Calculations on BaCa2F6 (space group P-3m1) with DFT-PBEsol yield a cell volume V of 277.5 Å³, a number of formula units Z of 2 and a volume per atom of 15.42 Å³.